Simulation summary

## orthorhombic BiCd₂O₂(PO₄) [Cmc2₁, no. 36]
r2SCAN results
electron mass (along c): 0.47 m_e
electron mass (along a): 1.2 m_e
electron mass (along b): 16 m_e